Compound  Symmetry  System  Theory  Remark  Trapping energy [eV]
ZrCoBi  F-43m  self-trapped hole  r²SCAN  no self-trapped carrier was found  0.00